According to r²SCAN, TiVMoMn (F-43m, No. 216) has a plasma frequency of 5.34 eV, a rms Fermi velocity of 4.07 ×10⁵ m/s, a resistivity times mean free path of 7.56 ×10⁻¹⁶ Ω m² and a spin polarisation of current of -26 %.
According to r²SCAN, Y4Rh2Zn (P4/mmm) has a plasma frequency of 3.99 eV, a rms Fermi velocity of 4.13 ×10⁵ m/s, a resistivity times mean free path of 14.0 ×10⁻¹⁶ Ω m², a lowest plasma frequency of 3.75 eV, a highest plasma frequency of 4.43 eV and a resistivity times mean free path along best axis of 12.2 ×10⁻¹⁶ Ω m².
At the r²SCAN level, Sr3Pd2Si4 (C2/m, No. 12) shows a plasma frequency of 3.70 eV, a rms Fermi velocity of 6.09 ×10⁵ m/s, a resistivity times mean free path of 24.4 ×10⁻¹⁶ Ω m², a lowest plasma frequency of 0.97 eV, a highest plasma frequency of 5.18 eV and a resistivity times mean free path along best axis of 12.8 ×10⁻¹⁶ Ω m².
According to r²SCAN, TiNbNi2 (P4/mmm, No. 123) has a plasma frequency of 5.23 eV, a rms Fermi velocity of 4.27 ×10⁵ m/s, a resistivity times mean free path of 8.23 ×10⁻¹⁶ Ω m², a lowest plasma frequency of 3.43 eV, a highest plasma frequency of 5.92 eV and a resistivity times mean free path along best axis of 6.31 ×10⁻¹⁶ Ω m².
At the r²SCAN level, ZrPd5Si (P4/mmm, No. 123) shows a plasma frequency of 2.93 eV, a rms Fermi velocity of 4.64 ×10⁵ m/s, a resistivity times mean free path of 33.7 ×10⁻¹⁶ Ω m², a lowest plasma frequency of 2.76 eV, a highest plasma frequency of 3.01 eV and a resistivity times mean free path along best axis of 32.2 ×10⁻¹⁶ Ω m².
At the r²SCAN level, ScPdGe (P-62m, No. 189) shows a plasma frequency of 3.71 eV, a rms Fermi velocity of 3.84 ×10⁵ m/s, a resistivity times mean free path of 14.8 ×10⁻¹⁶ Ω m², a lowest plasma frequency of 3.09 eV, a highest plasma frequency of 4.72 eV and a resistivity times mean free path along best axis of 10.4 ×10⁻¹⁶ Ω m².
According to r²SCAN, Co5Zn2SiB2 (P4/mbm) has a plasma frequency of 2.73 eV, a rms Fermi velocity of 3.49 ×10⁵ m/s, a resistivity times mean free path of 25.3 ×10⁻¹⁶ Ω m², a lowest plasma frequency of 2.27 eV, a highest plasma frequency of 3.47 eV and a resistivity times mean free path along best axis of 15.9 ×10⁻¹⁶ Ω m².
At the r²SCAN level, Ca2Au3Ga2 (C2/m) shows a plasma frequency of 4.57 eV, a rms Fermi velocity of 6.08 ×10⁵ m/s, a resistivity times mean free path of 15.7 ×10⁻¹⁶ Ω m², a lowest plasma frequency of 3.28 eV, a highest plasma frequency of 5.48 eV and a resistivity times mean free path along best axis of 11.4 ×10⁻¹⁶ Ω m².
According to r²SCAN, Sr2RhCu3Ga4 (P-4m2, No. 115) has a plasma frequency of 4.95 eV, a rms Fermi velocity of 6.01 ×10⁵ m/s, a resistivity times mean free path of 12.9 ×10⁻¹⁶ Ω m², a lowest plasma frequency of 3.49 eV, a highest plasma frequency of 5.54 eV and a resistivity times mean free path along best axis of 10.2 ×10⁻¹⁶ Ω m².
At the r²SCAN level, Mg6PtIn2 (P-62m, No. 189) shows a plasma frequency of 5.44 eV, a rms Fermi velocity of 8.23 ×10⁵ m/s, a resistivity times mean free path of 14.8 ×10⁻¹⁶ Ω m², a lowest plasma frequency of 5.34 eV, a highest plasma frequency of 5.64 eV and a resistivity times mean free path along best axis of 14.7 ×10⁻¹⁶ Ω m².
According to r2SCAN+rVV10, SrSb2 (Cmm2, No. 35) has a plasma frequency of 2.06 eV, a rms Fermi velocity of 4.94 ×10⁵ m/s, a resistivity times mean free path of 59.2 ×10⁻¹⁶ Ω m², a lowest plasma frequency of 1.99 eV, a highest plasma frequency of 2.11 eV and a resistivity times mean free path along best axis of 56.2 ×10⁻¹⁶ Ω m².
According to r²SCAN, Y3Mg2Ag (P4/mmm, No. 123) has a plasma frequency of 3.45 eV, a rms Fermi velocity of 3.92 ×10⁵ m/s, a resistivity times mean free path of 16.9 ×10⁻¹⁶ Ω m², a lowest plasma frequency of 3.31 eV, a highest plasma frequency of 3.52 eV and a resistivity times mean free path along best axis of 16.3 ×10⁻¹⁶ Ω m².
According to r²SCAN, Sc3Mg3IrGe2 (P-62m, No. 189) has a plasma frequency of 2.79 eV, a rms Fermi velocity of 3.42 ×10⁵ m/s, a resistivity times mean free path of 23.4 ×10⁻¹⁶ Ω m², a lowest plasma frequency of 2.56 eV, a highest plasma frequency of 3.19 eV and a resistivity times mean free path along best axis of 19.4 ×10⁻¹⁶ Ω m².
According to r²SCAN, Yb2Pt (Pnma, No. 62) has a plasma frequency of 1.81 eV, a rms Fermi velocity of 2.32 ×10⁵ m/s, a resistivity times mean free path of 37.2 ×10⁻¹⁶ Ω m², a lowest plasma frequency of 1.67 eV, a highest plasma frequency of 1.95 eV and a resistivity times mean free path along best axis of 33.4 ×10⁻¹⁶ Ω m².
According to r²SCAN, Sr5In9 (R-3m) has a plasma frequency of 3.25 eV, a rms Fermi velocity of 5.57 ×10⁵ m/s, a resistivity times mean free path of 28.0 ×10⁻¹⁶ Ω m², a lowest plasma frequency of 1.70 eV, a highest plasma frequency of 3.80 eV and a resistivity times mean free path along best axis of 21.3 ×10⁻¹⁶ Ω m².
According to r²SCAN, Ti2Cd (I4/mmm, No. 139) has a plasma frequency of 3.26 eV, a rms Fermi velocity of 3.55 ×10⁵ m/s, a resistivity times mean free path of 19.5 ×10⁻¹⁶ Ω m², a lowest plasma frequency of 3.08 eV, a highest plasma frequency of 3.35 eV and a resistivity times mean free path along best axis of 16.5 ×10⁻¹⁶ Ω m².